Compound	Space group	Method	Result
orthorhombic InS	Pnnm	r2SCAN+rVV10	cell volume (Z = 4) 190.3 Å³
Ca4Fe2Ti2O11	Cc, No. 9	r2SCAN+U	unit cell volume 902.9 Å³; number of formula units Z 4; volume per atom 11.88 Å³
AgCuZnGeSe4	I-4, No. 82	HSE06	volume of the conventional unit cell 377.0 Å³; number of atoms in the cell 16
Zr2Nb7Cd9	P4/mmm, No. 123	r²SCAN	unit cell volume 367.7 Å³; number of atoms in the cell 18; volume per atom 20.43 Å³
TiSi3C4	P3m1, No. 156	PET-OMat-S (machine-learned potential)	unit cell volume 89.60 Å³; number of atoms in the cell 8
B3AsP2	Cc	r2SCAN+rVV10	unit cell volume (24 atoms) 294.0 Å³
CaSe3	Cmcm, No. 63	r²SCAN	volume of the unit cell 434.9 Å³; number of atoms in the cell 16
CsSCN	Pnma, No. 62	r²SCAN	unit cell volume 427.2 Å³; number of atoms in the cell 16
Ag	-	rSCAN	volume of the conventional unit cell 69.05 Å³; number of atoms in the cell 4
Ti2MoAl5	Pmm2, No. 25	rev-vdW-DF2	unit cell volume (8 atoms) 124.5 Å³
ScZr11N16	Pm	r²SCAN	conventional cell volume (Z = 1) 346.6 Å³
Mg2HgCdSe4	I-4, No. 82	r2SCAN+rVV10	unit-cell volume (16 atoms) 436.6 Å³